DFT results

Q: What does r²SCAN give for MgMnZrS4 (magnesium manganese zirconium sulfide) [Imma]?
A: The critical temperature for antiferromagnetic order is 48 K, the mean-field transition temperature T_MF is 63 K, the paramagnetic Curie temperature θ_p is -77 K, the total magnon bandwidth W_mag is 7.3 meV, the spin-wave velocity along the fastest direction is 4.4 km/s and the velocity of the slowest spin waves is 3.1 km/s.

Q: What does r²SCAN+rVV10 give for Cs3RuCl7 [P4/mbm]?
A: The critical temperature for antiferromagnetic order is 12 K, the mean-field transition temperature T_MF is 18 K, the paramagnetic Curie temperature θ_p is 0.036 K, the total magnon bandwidth W_mag is 6.9 meV, the spin-wave velocity along the fastest direction is 2.5 km/s and the velocity of the slowest spin waves is 1.7 km/s.

Task: estimate the r²SCAN result for Sr3MgRu2O9 (strontium magnesium ruthenium oxide) [P21/c].
Answer: critical temperature for antiferromagnetic order 198 K, mean-field transition temperature T_MF 362 K, paramagnetic Curie temperature θ_p -584 K, total magnon bandwidth W_mag 74 meV and spin-wave velocity along the fastest direction 39 km/s

Q: What does r²SCAN+U give for manganese(II) hexafluoroarsenate [I-42d]?
A: The critical temperature for antiferromagnetic order is 0.42 K, the mean-field transition temperature T_MF is 0.58 K, the paramagnetic Curie temperature θ_p is -0.22 K, the total magnon bandwidth W_mag is 0.079 meV and the spin-wave velocity along the fastest direction is 0.028 km/s.

Task: estimate the r²SCAN result for Ni3GeSe2S2 [C2].
Answer: critical temperature for antiferromagnetic order 232 K, mean-field transition temperature T_MF 360 K, paramagnetic Curie temperature θ_p 181 K, total magnon bandwidth W_mag 265 meV, spin-wave velocity along the fastest direction 33 km/s and velocity of the slowest spin waves 25 km/s

Q: What does r²SCAN+U give for WO(PO4) [C2/c]?
A: The critical temperature for antiferromagnetic order is 37 K, the mean-field transition temperature T_MF is 52 K, the paramagnetic Curie temperature θ_p is -11 K, the total magnon bandwidth W_mag is 38 meV, the spin-wave velocity along the fastest direction is 9.6 km/s and the velocity of the slowest spin waves is 6.9 km/s.

Task: estimate the r²SCAN+U result for KMnAlO4 (potassium manganese aluminum oxide) [P2/m].
Answer: critical temperature for antiferromagnetic order 25 K, mean-field transition temperature T_MF 92 K, paramagnetic Curie temperature θ_p 66 K, total magnon bandwidth W_mag 33 meV and spin-wave velocity along the fastest direction 2.0 km/s

Task: estimate the r²SCAN result for BaRu2O6 (barium ruthenium oxide) [Pbam].
Answer: critical temperature for antiferromagnetic order 601 K, mean-field transition temperature T_MF 891 K, paramagnetic Curie temperature θ_p -829 K, total magnon bandwidth W_mag 210 meV, spin-wave velocity along the fastest direction 96 km/s and velocity of the slowest spin waves 56 km/s

Task: estimate the r²SCAN+rVV10 result for C6H12MnN8O2 [C2/c].
Answer: critical temperature for antiferromagnetic order 63 K, mean-field transition temperature T_MF 156 K, paramagnetic Curie temperature θ_p -172 K, total magnon bandwidth W_mag 17 meV and spin-wave velocity along the fastest direction 9.2 km/s

Task: estimate the r²SCAN+U result for La2NiScO6 [P21/c].
Answer: critical temperature for antiferromagnetic order 8.4 K, mean-field transition temperature T_MF 18 K and paramagnetic Curie temperature θ_p -3.3 K

Task: estimate the r²SCAN+U+rVV10 result for cubic thallium manganese trichloride.
Answer: critical temperature for antiferromagnetic order 120 K, mean-field transition temperature T_MF 174 K, paramagnetic Curie temperature θ_p -215 K, total magnon bandwidth W_mag 18 meV and spin-wave velocity along the fastest direction 7.8 km/s
Measurements on it find a Curie-Weiss temperature of -231 K (powder, fit above 160 K). Measurements on TlMnCl3 (phase not stated) find a Néel temperature of 115 K (EPR).

Task: estimate the r²SCAN+U result for MgV4O8 (magnesium vanadium oxide) [C2].
Answer: critical temperature for antiferromagnetic order 68 K, mean-field transition temperature T_MF 191 K, paramagnetic Curie temperature θ_p 44 K, total magnon bandwidth W_mag 138 meV, spin-wave velocity along the fastest direction 7.8 km/s and velocity of the slowest spin waves 3.3 km/s

Task: estimate the r²SCAN+U result for MnSnF4 (manganese tin fluoride) [P-1].
Answer: critical temperature for antiferromagnetic order 22 K, mean-field transition temperature T_MF 37 K, paramagnetic Curie temperature θ_p -38 K, total magnon bandwidth W_mag 3.9 meV, spin-wave velocity along the fastest direction 1.6 km/s and velocity of the slowest spin waves 0.78 km/s